Simulation summary

DFT (PBEsol) run on Fe2NiAlC (space group P4/mmm) (remark: another spin order may be lower) finished: magnetic moment = 1.91 μB/formula unit